DFT results

W7Co6 (R-3m, no. 166); DFT-PBEsol; unit cell volume (hexagonal axes, 39 atoms) 502.2 Å³